DFT results

rhombohedral Ba6Sc2W3O18 in R-3m, #166, at 300 K by r2SCAN => median free path (heat carriers) 29 nm, median speed (heat carriers) 2.7 km/s, median lifetime (heat carriers) 11 ps